DFT results

[r2SCAN+U] LaCuFeO6 (#1): mean phonon frequency (La) = 128 cm-1, mean phonon frequency (Cu) = 256 cm-1, mean phonon frequency (Fe) = 252 cm-1, mean phonon frequency (O) = 399 cm-1
[r2SCAN+rVV10] GeAsSe (#12): mean phonon frequency (Ge) = 192 cm-1, mean phonon frequency (As) = 163 cm-1, mean phonon frequency (Se) = 139 cm-1
[r2SCAN+rVV10] Ga2InSb3 (#9): mean phonon frequency (In) = 118 cm-1, mean phonon frequency (Ga) = 161 cm-1, mean phonon frequency (Sb) = 128 cm-1
[DFT (r2SCAN)] HgCu2GeSe2S2 (#42): mean phonon frequency = 163 cm-1, Debye temperature of the mean phonon frequency = 312 K, widest phonon gap = 34 cm-1, zero point energy = 30.3 meV/atom, isochoric specific heat at 298 K = 0.300 J/(g K)
[DFT (r2SCAN)] K3AuSn4 (Pmmn): mean phonon frequency (K) = 89 cm-1, mean phonon frequency (Au) = 67 cm-1, mean phonon frequency (Sn) = 99 cm-1
[r2SCAN+rVV10] TiAt2 (#164): mean phonon frequency (Ti) = 162 cm-1, mean phonon frequency (At) = 64 cm-1
[DFT (r2SCAN)] Ti8ON4 (P-4m2): mean phonon frequency (Ti) = 252 cm-1, mean phonon frequency (O) = 449 cm-1, mean phonon frequency (N) = 543 cm-1
[r2SCAN+rVV10] ordered Mg0.25Hg0.25Zn0.5Se (#121): mean phonon frequency (Mg) = 257 cm-1, mean phonon frequency (Hg) = 62 cm-1, mean phonon frequency (Zn) = 142 cm-1, mean phonon frequency (Se) = 152 cm-1